Calculated properties

Gd3Co2Zn [P4/mmm] was studied in HSE, where its unit cell volume equals 133.0 Å³ and its number of atoms in the cell equals 6.
Within r²SCAN, V2O3 [P2/c] is found to have a unit cell volume (30 atoms) of 303.3 Å³ and a volume per atom of 10.11 Å³.
Within GGA-PBEsol, HfPd8Al2 [Immm, #71] is found to have a unit cell volume (22 atoms) of 333.2 Å³.
Na5InCl6 [C2/m, #12] was studied in r2SCAN+rVV10, where its unit-cell volume (24 atoms) equals 563.3 Å³.
InCrSe3 [R3m, #160] was studied in r2SCAN+rVV10, where its cell volume (hexagonal axes) equals 343.5 Å³, its number of formula units Z equals 3 and its volume per atom equals 22.90 Å³.
Within AM05, Mg2Ga2PN [Imma] is found to have a volume of the unit cell of 389.8 Å³ and a number of atoms in the cell of 24.
Cr5Ge3 [I4/mcm] was studied in r²SCAN, where its volume of the conventional unit cell equals 470.7 Å³ and its number of formula units Z equals 4.
Within GGA-PBE, CrCo4Al3 [Im-3m] is found to have a volume of the conventional unit cell (16 atoms) of 185.6 Å³.
Within rVV10, W3S2Se4 [P3m1, #156] is found to have a unit cell volume of 183.6 Å³ and a number of formula units Z of 1.
MgSnSeTe [Ima2, #46] was studied in SevenNet-0 (machine-learned potential), where its unit-cell volume equals 465.3 Å³ and its number of formula units Z equals 4.
Within GGA-PBEsol, Rb5TlC2O6F2 [Pm, #6] is found to have a unit cell volume (Z = 1) of 295.4 Å³.
Within PET-OMat-S (machine-learned potential), Nb3Mo3RuCu [Pmm2, #25] is found to have a unit-cell volume (Z = 1) of 128.8 Å³.
Ga6BP6Sb [R3m] was studied in PET-OMat-S (machine-learned potential), where its conventional cell volume (hexagonal axes, Z = 3) equals 865.4 Å³.
InGaS2 [P-6m2] was studied in PET-OMat-S+D3(BJ) (machine-learned potential), where its unit cell volume equals 190.7 Å³ and its number of atoms in the cell equals 8.
Within r²SCAN, TiNbZn2 [P4/mmm, #123] is found to have a conventional cell volume (Z = 1) of 61.96 Å³.
RbYCuN2 [P-4m2] was studied in DFT-LDA, where its conventional cell volume (5 atoms) equals 98.82 Å³ and its volume per atom equals 19.76 Å³.
Within r²SCAN, Rb2Zn3(P2O7)2 [P21] is found to have a volume of the conventional unit cell of 689.5 Å³ and a number of atoms in the cell of 46.
Within MACE-MPA-0+D3(BJ) (machine-learned potential), α-quartz GeO2 [P3221] is found to have a conventional cell volume (9 atoms) of 123.9 Å³ and a volume per atom of 13.77 Å³.
Within PET-OMat-S (machine-learned potential), Ba4SbTe2I [F222] is found to have a volume of the unit cell (32 atoms) of 1442 Å³.
NiAuSn8 [C222] was studied in GGA-PBEsol, where its conventional cell volume (20 atoms) equals 470.1 Å³.
Li2Pd5F12 [R-3, #148] was studied in r²SCAN, where its volume of the conventional unit cell (hexagonal axes) equals 727.3 Å³ and its number of atoms in the cell equals 57.
K3NbO4 [I4/mmm] was studied in r²SCAN, where its conventional cell volume (Z = 2) equals 258.4 Å³.
Within GGA-PBE, ordered Hf0.5Zr0.5Zn [Cmm2, #35] is found to have a volume of the conventional unit cell of 149.3 Å³, a number of atoms in the cell of 8 and a volume per atom of 18.66 Å³.
Y3Rh5Ga2 [P4/mbm, #127] was studied in r²SCAN, where its volume of the conventional unit cell (20 atoms) equals 356.4 Å³.